At the r2SCAN with spin–orbit coupling level, conduction electrons in Cu2 O5 Sr2 in Pbam (remark: The undoped crystal's own electrons and holes change the coefficient by 10 μV/K or more up to 10²¹ per cm³ at 300 K, up to 10²¹ at 600 K and up to 10²¹ at 900 K, and the second set's often at heavier doping and lower temperature too. Those values hang on the overlap, and on giving electrons and holes the same relaxation time. r2SCAN can close a real gap) shows an absolute Seebeck coefficient S(T = 900 K) at doping level N = 1e+18 cm⁻³ of -35 uV/K, an absolute Seebeck coefficient S(T = 900 K) at doping level N = 1e+19 cm⁻³ of -35 uV/K, an absolute Seebeck coefficient S(T = 900 K) at doping level N = 1e+20 cm⁻³ of -35 uV/K and an absolute Seebeck coefficient S(T = 900 K) at doping level N = 1e+21 cm⁻³ of -40 uV/K. At the HSE06 with spin–orbit coupling level, electrons in CuHg2GaS4 in I-4 shows an absolute Seebeck coefficient S(T = 900 K) at doping level N = 1e+18 cm⁻³ of -372 uV/K, an absolute Seebeck coefficient S(T = 900 K) at doping level N = 1e+19 cm⁻³ of -191 uV/K and an absolute Seebeck coefficient S(T = 900 K) at doping level N = 1e+20 cm⁻³ of -69 uV/K. According to HSE06 with spin–orbit coupling, free holes in Co1 P1 Zr1 in Pnma has an absolute Seebeck coefficient S(T = 900 K) at doping level N = 1e+18 cm⁻³ of -29 uV/K, an absolute Seebeck coefficient S(T = 900 K) at doping level N = 1e+19 cm⁻³ of -28 uV/K, an absolute Seebeck coefficient S(T = 900 K) at doping level N = 1e+20 cm⁻³ of -22 uV/K and an absolute Seebeck coefficient S(T = 900 K) at doping level N = 1e+21 cm⁻³ of 36 uV/K. According to r2SCAN with spin–orbit coupling, conduction electrons in O1 S1 Zr1 in P2₁3 has an absolute Seebeck coefficient S(T = 900 K) at doping level N = 1e+18 cm⁻³ of -779 uV/K, an absolute Seebeck coefficient S(T = 900 K) at doping level N = 1e+19 cm⁻³ of -581 uV/K, an absolute Seebeck coefficient S(T = 900 K) at doping level N = 1e+20 cm⁻³ of -383 uV/K and an absolute Seebeck coefficient S(T = 900 K) at doping level N = 1e+21 cm⁻³ of -188 uV/K. At the HSE06 with spin–orbit coupling level, holes in ScIn(BO3)2 in R-3 shows an absolute Seebeck coefficient S(T = 900 K) at doping level N = 1e+18 cm⁻³ of 816 uV/K, an absolute Seebeck coefficient S(T = 900 K) at doping level N = 1e+19 cm⁻³ of 617 uV/K, an absolute Seebeck coefficient S(T = 900 K) at doping level N = 1e+20 cm⁻³ of 419 uV/K and an absolute Seebeck coefficient S(T = 900 K) at doping level N = 1e+21 cm⁻³ of 225 uV/K. According to r2SCAN with spin–orbit coupling, conduction electrons in O7 Sr2 Ta2 in Cmcm has an absolute Seebeck coefficient S(T = 900 K) at doping level N = 1e+18 cm⁻³ of -651 uV/K, an absolute Seebeck coefficient S(T = 900 K) at doping level N = 1e+19 cm⁻³ of -453 uV/K, an absolute Seebeck coefficient S(T = 900 K) at doping level N = 1e+20 cm⁻³ of -261 uV/K and an absolute Seebeck coefficient S(T = 900 K) at doping level N = 1e+21 cm⁻³ of -117 uV/K. At the r2SCAN with spin–orbit coupling level, conduction electrons in Ba1 O3 Pd1 Sr1 in C2/m (remark: The undoped crystal's own electrons and holes change the coefficient by 10 μV/K or more up to 10¹⁹ per cm³ at 600 K and up to 10¹⁹ at 900 K, and the second set's often at heavier doping and lower temperature too. Those values hang on the gap, and on giving electrons and holes the same relaxation time. r2SCAN usually makes a gap too narrow. HSE06 gives these bands a gap of 2.01 eV) shows an absolute Seebeck coefficient S(T = 900 K) at doping level N = 1e+18 cm⁻³ of -275 uV/K, an absolute Seebeck coefficient S(T = 900 K) at doping level N = 1e+19 cm⁻³ of -314 uV/K, an absolute Seebeck coefficient S(T = 900 K) at doping level N = 1e+20 cm⁻³ of -299 uV/K and an absolute Seebeck coefficient S(T = 900 K) at doping level N = 1e+21 cm⁻³ of -116 uV/K. At the r2SCAN with spin–orbit coupling level, conduction electrons in CdSb-type ZnAs (remark: The undoped crystal's own electrons and holes change the coefficient by 10 μV/K or more up to 10¹⁸ per cm³ at 600 K and up to 10¹⁹ at 900 K, and the second set's often at heavier doping and lower temperature too. Those values hang on the gap, and on giving electrons and holes the same relaxation time. r2SCAN usually makes a gap too narrow. HSE06 gives these bands a gap of 0.90 eV) shows an absolute Seebeck coefficient S(T = 900 K) at doping level N = 1e+18 cm⁻³ of -250 uV/K, an absolute Seebeck coefficient S(T = 900 K) at doping level N = 1e+19 cm⁻³ of -403 uV/K, an absolute Seebeck coefficient S(T = 900 K) at doping level N = 1e+20 cm⁻³ of -233 uV/K and an absolute Seebeck coefficient S(T = 900 K) at doping level N = 1e+21 cm⁻³ of -92 uV/K.